Computed values

r2SCAN meta-GGA run on hexagonal KGe3TaO9 (space group P-6c2) finished: total magnetic moment = 0.00 μB per formula unit
r2SCAN meta-GGA run on rhombohedral Al3Pu2Ge (space group R-3m) finished: total magnetic moment = 0.00 μB per formula unit
r2SCAN meta-GGA run on monoclinic CoSc2Si2 (space group C2/m) (remark: the magnetic order is undecided) finished: total magnetic moment = 0.44 μB per formula unit
r2SCAN+rVV10 run on monoclinic Ga2Ag2Te3S (space group C2) finished: total magnetic moment = 0.00 μB per formula unit
DFT (PBEsol) run on tetragonal FeMn2CSn (space group P4/mmm) (remark: another spin order may be lower) finished: total magnetic moment = 3.61 μB per formula unit
PBEsol+SOC run on tetragonal Ti2Ba3Se6 (space group I4/mmm) (remark: doubtful; another spin order may be lower) finished: total magnetic moment = 0.57 μB per formula unit
BLYP run on orthorhombic NbV2TiSe8 (space group Cmm2) (remark: another spin order may be lower) finished: total magnetic moment = 2.60 μB per formula unit
r2SCAN+rVV10 run on triclinic Ac2AsO4N3 (space group P-1) finished: total magnetic moment = 0.00 μB per formula unit
HSE06 hybrid DFT run on tetragonal TaON (space group I4_1md) finished: total magnetic moment = 0.00 μB per formula unit
DFT-LDA run on tetragonal MnSc2Mg2 (space group I4/mmm) (remark: another spin order may be lower) finished: total magnetic moment = 0.70 μB per formula unit
r2SCAN meta-GGA run on orthorhombic PrGeH (space group Cmcm) (remark: 4f moments left out) finished: total magnetic moment = 0.00 μB per formula unit
r2SCAN+rVV10 run on monoclinic MnSb4S7 (space group C2/m) finished: total magnetic moment = 0.00 μB per formula unit